Computed values

Formula, Space group, Theory, Result
InScN2, P3m1, r²SCAN, cell volume (8 atoms) 118.9 Å³
PdAl, R-3m, LAK, cell volume (hexagonal axes) 88.65 Å³; number of atoms in the cell 6